First-principles data

formula; symmetry; measured; method; remark; result
orthorhombic LiGdSn2; Cmcm, orthorhombic; -; PBE; -; "largest atomic magnetic moment 6.96 μB; magnetic polarization J 0.00 T; spin polarization ratio at the Fermi energy (absolute value) 0.0 %; ferromagnetic stabilization energy relative to the lowest competing magnetic order -9 meV per magnetic atom"
U5N4S; P63/mmc; -; r²SCAN; the magnetic order is undecided; "largest atomic magnetic moment 1.80 μB; magnetic polarization J 0.21 T; spin polarization ratio at the Fermi energy (absolute value) 5 %; ferromagnetic stabilization energy relative to the lowest competing magnetic order -22 meV per magnetic atom"
tetragonal NaGdF4; I41/amd, tetragonal; -; PBE; -; "largest atomic magnetic moment 6.83 μB; magnetic polarization J 0.00 T; ferromagnetic stabilization energy relative to the lowest competing magnetic order 0.0 meV per magnetic atom"
cubic Mn5CCl6; F-43m, cubic; -; r2SCAN+U; the magnetic order is undecided; "largest atomic magnetic moment 4.53 μB; magnetic polarization J 0.19 T"
orthorhombic Cs2Mn2CrSe4; Ibam, orthorhombic; -; r²SCAN; -; "largest atomic magnetic moment 4.11 μB; magnetic polarization J 0.00 T; ferromagnetic stabilization energy relative to the lowest competing magnetic order -222 meV per magnetic atom"
monoclinic CaLa3Mn4O12; Pm, monoclinic; "La0.75Ca0.25MnO3 (alloy): ordered moment 3.5 μB (for Mn, 20 K, neutron powder diffraction); La0.75Ca0.25MnO3 (alloy, orthorhombic, Pnma): saturation magnetisation 0.6364 T"; r²SCAN; -; "largest atomic magnetic moment 3.18 μB; magnetic polarization J 0.76 T; spin polarization ratio at the Fermi energy (absolute value) 100 %; ferromagnetic stabilization energy relative to the lowest competing magnetic order 40 meV per magnetic atom"
Ba2La2As3; I213; -; r²SCAN; -; "largest atomic magnetic moment 0.16 μB; magnetic polarization J 0.04 T; spin polarization ratio at the Fermi energy (absolute value) 61 %; ferromagnetic stabilization energy relative to the lowest competing magnetic order 9 meV per magnetic atom"
tetragonal CaFe11O16; P-4m2, tetragonal; -; HSE06; -; "largest atomic magnetic moment 3.97 μB; magnetic polarization J 0.83 T"
MnNb2S4; C2; -; r2SCAN+rVV10; -; "largest atomic magnetic moment 3.94 μB; magnetic polarization J 0.31 T; spin polarization ratio at the Fermi energy (absolute value) 52 %; ferromagnetic stabilization energy relative to the lowest competing magnetic order 27 meV per magnetic atom"
triclinic Sr2CoRuO6; P-1, triclinic; -; r²SCAN; -; "largest atomic magnetic moment 2.80 μB; magnetic polarization J 0.00 T"
CaFeO(AsO4); C2/c; -; r2SCAN+U; -; "largest atomic magnetic moment 3.83 μB; magnetic polarization J 0.00 T; ferromagnetic stabilization energy relative to the lowest competing magnetic order -140 meV per magnetic atom"
hexagonal Ca2Y3Ge3; P63/mcm, hexagonal; -; r²SCAN; -; "largest atomic magnetic moment 0.08 μB; magnetic polarization J 0.05 T; spin polarization ratio at the Fermi energy (absolute value) 38 %"